DFT results

r2SCAN+U predicts that monoclinic SrLaMnSbO6 (space group #7) has a formation energy relative to the convex hull of 0.0 meV atom⁻¹, a theoretical density of 6.25 g/cc and a formation energy E_f calculated with spin–orbit coupling (SOC) of -2.731 eV per atom. r²SCAN predicts that tetragonal Ir4Ge5 (space group #116) has a formation energy relative to the convex hull of 0.0 meV atom⁻¹, an atomization energy per atom of 5.68 eV per atom, a theoretical density of 12.85 g/cc and a formation energy E_f calculated with spin–orbit coupling (SOC) of -0.330 eV per atom. r²SCAN predicts that monoclinic CsRuAgH6 (space group #8) has a formation energy relative to the convex hull of 91 meV atom⁻¹, an atomization energy per atom of 2.72 eV per atom and a theoretical density of 4.90 g/cc. r2SCAN+rVV10 gives orthorhombic C11H10N4O (space group #41) a formation energy relative to the convex hull of 190 meV atom⁻¹, an atomization energy per atom of 5.11 eV per atom and a theoretical density of 1.55 g/cc. r2SCAN+rVV10 gives monoclinic C4H10Bi (space group #14) a formation energy relative to the convex hull of 133 meV atom⁻¹, an atomization energy per atom of 3.86 eV per atom, a theoretical density of 3.09 g/cc and a formation energy E_f calculated with spin–orbit coupling (SOC) of -0.073 eV per atom. r²SCAN predicts that CaRu2O6 (space group P-31m) has a formation energy relative to the convex hull of 0.0 meV atom⁻¹, an atomization energy per atom of 5.18 eV per atom and a theoretical density of 4.93 g/cc. r²SCAN gives trigonal RbMnAtO6 (space group #149) a formation energy relative to the convex hull of 126 meV atom⁻¹, a theoretical density of 4.98 g/cc and a formation energy E_f calculated with spin–orbit coupling (SOC) of -1.012 eV per atom. r²SCAN predicts that orthorhombic SrO3 (space group #41) has a formation energy relative to the convex hull of 71 meV atom⁻¹, an atomization energy per atom of 4.09 eV per atom and a theoretical density of 3.95 g/cc. r2SCAN+U predicts that rhombohedral Cs2GaVF6 (space group #166) has a formation energy relative to the convex hull of 103 meV atom⁻¹ and a theoretical density of 4.55 g/cc. r2SCAN+rVV10 gives monoclinic Ag3As11 (space group #8) a formation energy relative to the convex hull of 45 meV atom⁻¹, an atomization energy per atom of 3.04 eV per atom and a theoretical density of 5.57 g/cc. r2SCAN+U predicts that monoclinic CuHgCoF6 (space group #15) has a formation energy relative to the convex hull of 34 meV atom⁻¹, a theoretical density of 5.99 g/cc and a formation energy E_f calculated with spin–orbit coupling (SOC) of -1.909 eV per atom. r2SCAN+U+rVV10 predicts that monoclinic TlAgMoCl6 (space group #4) has a formation energy relative to the convex hull of 54 meV atom⁻¹, a theoretical density of 4.47 g/cc and a formation energy E_f calculated with spin–orbit coupling (SOC) of -0.978 eV per atom.